First-principles data

Crystal & Symmetry & Theory & Result \\
\hline
ordered YPt$_2$Ga$_{0.5}$Al$_{0.5}$ & P$\bar{3}$m1 & r²SCAN & Y-4d N(E$_F$) per eV per Y atom 0.58; Pt-5d N(E$_F$) per eV per Pt atom 0.17; Ga-4s N(E$_F$) per eV per Ga atom 0.047; Ga-4p N(E$_F$) per eV per Ga atom 0.61; Al-3p N(E$_F$) per eV per Al atom 0.63 \\
In$_2$Au$_2$Mg$_2$Ca & R$\bar{3}$m & r²SCAN & Ca-3d N(E$_F$) per eV per Ca atom 0.42; Au-5d N(E$_F$) per eV per Au atom 0.066; In-5s N(E$_F$) per eV per In atom 0.038; In-5p N(E$_F$) per eV per In atom 0.56 \\